Simulation summary

According to r2SCAN+rVV10 and HSE06, monoclinic AgRuF7 (space group P2_1/c) has a static ε_r of 6.1. At the r2SCAN meta-GGA level, Ca2CdP2 (space group Cmc21) shows a static ε_r of 16.3.